First-principles data

Formula; Symmetry; Method; Remark; B/G ratio; Speed of longitudinal sound waves [km s⁻¹]; vt [km s⁻¹]; Average acoustic velocity [km s⁻¹]; TD [K]; Minimum lattice thermal conductivity κ_min [W/m-K]
β-Zn3(PO4)2; P2_1/c, no. 14; r2SCAN meta-GGA; -; 2.65; 5.63; 2.82; 3.16; 415; 1.2
MgSeO3·2H2O; P2_1/c, no. 14; r2SCAN meta-GGA; -; 1.81; 5.43; 3.06; 3.41; 476; 1.4
Hf4TiRh3; Pmmm, no. 47; r2SCAN meta-GGA; metallic, and in good metals electrons carry most of the heat; 2.94; 4.33; 2.10; 2.36; 269; 0.70
Ba2Mg6ZnGa; R-3m, no. 166; r2SCAN meta-GGA; metallic, and in good metals electrons carry most of the heat; 1.41; 4.32; 2.60; 2.88; 280; 0.57
AgTiO(AsO4); C2/c, no. 15; r2SCAN meta-GGA; -; 2.48; 5.67; 2.90; 3.25; 419; 1.2
Ba2La2Ge4O13; C2/c; r2SCAN meta-GGA; -; 2.01; 4.69; 2.56; 2.86; 343; 0.89
Ti2Pt2Au; P4/mbm; r2SCAN meta-GGA; metallic, and in good metals electrons carry most of the heat; 4.15; 4.19; 1.79; 2.02; 237; 0.67
BaCuZn2; Cmcm, no. 63; r2SCAN meta-GGA; metallic, and in good metals electrons carry most of the heat; 2.48; 3.42; 1.75; 1.96; 206; 0.48